DFT results

crystal	symmetry	method	result
orthorhombic VTa5	Cmmm	r2SCAN	lowest q = 0 optical phonon frequency ν_opt (minus sign if imaginary) 79.23 cm-1
monoclinic Sr2SbSnP	P21/m	PET-MAD-S 1.6 (machine-learned potential)	lowest q = 0 optical phonon frequency ν_opt (minus sign if imaginary) 42.90 cm-1; lattice thermal conductivity (κ_xx + κ_yy + κ_zz)/3 at 300 K 1.629 W/m·K; directionally averaged lattice thermal conductivity at 300 K without isotope scattering 1.634 W/m·K